Computed values

When triclinic Na6NiB4O10 [P-1, #2] is calculated with PBE+U (remark: another spin order may be lower), the magnetic moment is 2.00 μB/formula unit.
We ran r²SCAN on orthorhombic K2Li4SbAs [Pmm2, #25] and found that its total magnetic moment is 0.00 μB/formula unit.
When monoclinic Sr-In-Ga compound Sr2InGa [P2_1/m, #11] is calculated with r²SCAN, the magnetic moment is 0.01 μB per formula unit.
We ran r²SCAN on tetragonal Co-Al-Fe compound Co4Al3Fe [P4/mmm, #123] and found that its total spin moment is 5.88 μB per formula unit.
When hexagonal GeNb3S6 [P6_3/mcm, #193] is calculated with r2SCAN+rVV10, the net magnetisation is 0.00 μB per formula unit.
We ran r²SCAN on tetragonal ThTeS [P4/nmm, #129] and found that its total magnetic moment is 0.00 μB/formula unit.
We ran HSE06 on monoclinic iron silicide (Fe10Si) [C2/m, #12] and found that its total magnetic moment is 27.37 μB/formula unit.
We ran GGA-PBEsol on hexagonal Zr-Ga compound Zr5Ga4 [P6_3/mcm, #193] and found that its magnetic moment per formula unit is 0.00 μB.